Calculated properties

r²SCAN+rVV10 with HSE06 band edges run on C6H7BrO3 in P212121, F_{O} center, Wyckoff position 4a at (0.18, 0.53, 0.74), chemical potentials set by the host's decomposition phases (remark: Its formation energy is below zero at every Fermi level, so either the crystal takes up this defect in bulk, or a competing phase that would limit it isn't listed) finished: formation energy at the VBM for charge state +1 = -2.76 eV, formation energy at the VBM for charge state 0 = -0.32 eV, formation energy at the VBM for charge state -1 = 3.46 eV
r²SCAN+U run on lanthanum nickel titanium oxide (La2NiTiO6) in P21/c (remark: without LO-TO splitting) finished: highest Γ-point phonon frequency = 710 cm⁻¹
HSE06 + spin-orbit coupling run on AlAs1−xPx (x = 0.125)–ZnS1−xTex (x = 0.75) heterointerface grown on Zn0.75Cd0.25Se(110) finished: VBO (first layer − the second layer) = -0.312 eV, computed Eg(first layer) = 1.89 eV, computed Eg(second layer) = 1.88 eV
r2SCAN run on zirconium indium nitride (Zr3InN) in Cmcm finished: avg. Im ε_inter for λ from 800 to 2500 nm = 23
HSE06 run on C12H12CuN10O2 in P21/c finished: max. abs. magnetic moment per Cu atom (within atomic spheres) = 0.74 μB
HSE06 run on tantalum titanium carbide (TaTi3C4) in Cmmm, C_{i}^× center, calculated in a cell of 32 atoms finished: density of states within about 0.4 eV of the Fermi energy = 0.181 states/eV per atom
HSE06 run on Rb4Ag2BiSb in Amm2 finished: computed direct gap Eg^dir = 1.67 eV, bandgap calculated with spin–orbit coupling (SOC) = 1.35 eV, computed lowest direct energy gap with spin–orbit effects = 1.50 eV
r2SCAN run on strontium cadmium technetium oxide (SrCdTc2O8) in I-4 finished: strontium electric field gradient (Vzz) = 0.119 ×10²¹ V/m², strontium electric field gradient (EFG) asymmetry parameter = 0.00, Sr NQCC (absolute value) = 0.874 MHz, Sr NQR frequency ν_NQR (highest line) = 0.146 MHz, cadmium electric field gradient (Vzz) = 0.37 ×10²¹ V/m², cadmium electric field gradient (EFG) asymmetry parameter = 0.00
r²SCAN+rVV10 run on glassy Si70B13C17 (mass density 2.531 g cm⁻³) (remark: a learned potential made the glass) finished: Cahill–Pohl κ_min at room temperature = 1.3 W/m·K, high-temperature minimum thermal conductivity (Cahill model) = 1.7 W/m·K, longitudinal speed of sound = 8.61 km/s, shear wave velocity = 5.02 km/s
r2SCAN run on hollandite KO8Ru4 finished: Ru 4d partial density of states at the Fermi level per eV per Ru atom = 0.79, O 2p partial density of states at the Fermi level per eV per O atom = 0.089
r²SCAN+rVV10 run on cesium thallium mercury chloride (CsTlHgCl4) in P21/m finished: E_form = -1.38 eV atom⁻¹
r²SCAN+U run on lanthanum uranium oxide (LaU2O6) in P21 finished: net spin moment = 0.33 μB per atom